Calculated properties

Crystal; Space group; Theory; Remark; Result
chalcopyrite CuInSe2; -; PBE+D3(BJ); -; "unit cell volume (Z = 4) 396.4 Å³; volume per atom 24.78 Å³"
orthorhombic Mo1 V1; Pmmn, No. 59; r²SCAN; -; unit cell volume (Z = 4) 115.1 Å³
tetragonal Ag1 In1 Mg1 Te4 Zn1; I-4, No. 82; r²SCAN+rVV10; -; unit-cell volume (16 atoms) 512.0 Å³
trigonal I6 V1 Zr1; P-31m, No. 162; r²SCAN+D3(BJ); not the ground state; "conventional cell volume 303.9 Å³; number of atoms in the cell 8"
Ni; -; GGA-PBE; -; "unit cell volume 43.51 Å³; number of atoms in the cell 4"
tetragonal Co5 Ni1; P4/mmm, No. 123; SevenNet-0 (machine-learned potential); -; "volume of the unit cell 65.06 Å³; number of formula units Z 1"
rhombohedral Au2 Ga2 Mg2 Ti1; R-3m, No. 166; PET-MAD-S 1.6 (machine-learned potential); -; unit cell volume (hexagonal axes, Z = 3) 373.1 Å³
orthorhombic Ba2 Cd1 Se3; Pnma, No. 62; r²SCAN+rVV10; -; "unit cell volume 745.0 Å³; number of atoms in the cell 24; volume per atom 31.04 Å³"
tetragonal Ag2 Ge1 Te4 Zn1; I-4, No. 82; r²SCAN+rVV10; -; unit cell volume (16 atoms) 479.4 Å³
tetragonal O7 Sn1 Ta2; I-4m2, No. 119; r²SCAN+rVV10; -; cell volume V (Z = 2) 274.0 Å³
Mn2Co3Si; P-3m1; r²SCAN; -; "cell volume 66.47 Å³; number of formula units Z 1"
rhombohedral Al14 As27 Ga13 Ge2; R3, No. 146; r²SCANh; -; "unit cell volume (hexagonal axes) 3819 Å³; number of formula units Z 3; volume per atom 22.73 Å³"
Al3InN4; Pm-3m; PBE+D3; -; "volume of the unit cell 78.11 Å³; number of formula units Z 1"
monoclinic S5 Sc6; C2/m, No. 12; r²SCAN+D3(BJ); -; "conventional cell volume 403.0 Å³; number of formula units Z 2"
orthorhombic Br2 Cl2 Re1; Fdd2, No. 43; r²SCAN+rVV10; -; volume of the unit cell (40 atoms) 1012 Å³
La2O3; Pnma; r²SCAN+D3(BJ)-ATM; -; "unit cell volume 314.1 Å³; number of atoms in the cell 20"